AuTeI (P21/c)
functional: r2SCAN + SOC
remark: The undoped crystal's own electrons and holes change the coefficient by 10 μV/K or more up to 10¹⁸ per cm³ at 600 K and up to 10¹⁹ at 900 K, and the second set's often at heavier doping and lower temperature too. Those values hang on the gap, and on giving electrons and holes the same relaxation time. r2SCAN usually makes a gap too narrow. HSE06 gives these bands a gap of 1.15 eV
undoped Seebeck coefficient with scattering by density of states (600 K): -5 μV/K
undoped Seebeck coefficient with scattering by density of states (900 K): -14 μV/K

ZnIn2Se3S (P1)
functional: r2SCAN + SOC
undoped Seebeck coefficient with scattering by density of states (900 K): -844 μV/K

ScTaCo2Sb2 (Pmn21)
functional: r2SCAN + SOC
remark: The undoped crystal's own electrons and holes change the coefficient by 10 μV/K or more up to 10¹⁹ per cm³ at 900 K, and the second set's often at heavier doping and lower temperature too. Those values hang on the gap, and on giving electrons and holes the same relaxation time. HSE06 gives these bands a gap of 1.21 eV
undoped Seebeck coefficient with scattering by density of states (600 K): 280 μV/K
undoped Seebeck coefficient with scattering by density of states (900 K): 67 μV/K

silver(III) oxide (Ag2O3) (Fdd2)
functional: r2SCAN + SOC
remark: The undoped crystal's own electrons and holes change the coefficient by 10 μV/K or more up to 10¹⁹ per cm³ at 600 K and up to 10²⁰ at 900 K, and the second set's often at heavier doping and lower temperature too. Those values, of which some even have their sign reversed, hang on the gap, and on giving electrons and holes the same relaxation time. r2SCAN usually makes a gap too narrow. HSE06 gives these bands a gap of 1.71 eV
undoped Seebeck coefficient with scattering by density of states (600 K): -610 μV/K
undoped Seebeck coefficient with scattering by density of states (900 K): -418 μV/K

Be2Ge2AsP3 (C2)
functional: r2SCAN + SOC
remark: The undoped crystal's own electrons and holes change the coefficient by 10 μV/K or more up to 10¹⁸ per cm³ at 900 K, and the second set's often at heavier doping and lower temperature too. Those values hang on the gap, and on giving electrons and holes the same relaxation time. r2SCAN usually makes a gap too narrow. HSE06 gives these bands a gap of 1.44 eV
undoped Seebeck coefficient with scattering by density of states (600 K): -27 μV/K
undoped Seebeck coefficient with scattering by density of states (900 K): -48 μV/K

BaNiO3-type barium titanium sulfide
functional: r2SCAN + SOC
remark: The undoped crystal's own electrons and holes change the coefficient by 10 μV/K or more up to 10²⁰ per cm³ at 300 K, up to 10²⁰ at 600 K and up to 10²¹ at 900 K, and the second set's often at heavier doping and lower temperature too. Those values, of which some even have their sign reversed, hang on the overlap, and on giving electrons and holes the same relaxation time. r2SCAN can close a real gap. HSE06 gives these bands a gap of 0.17 eV
undoped Seebeck coefficient with scattering by density of states (300 K): -17 μV/K
undoped Seebeck coefficient with scattering by density of states (600 K): -37 μV/K
undoped Seebeck coefficient with scattering by density of states (900 K): -49 μV/K

BiScO4 (P2/c)
functional: r2SCAN + SOC
undoped Seebeck coefficient with scattering by density of states (900 K): -851 μV/K

silver metagermanate (Ag2GeO3) (Cmc21)
functional: HSE06 + SOC
undoped Seebeck coefficient with scattering by density of states (600 K): -1008 μV/K
undoped Seebeck coefficient with scattering by density of states (900 K): -675 μV/K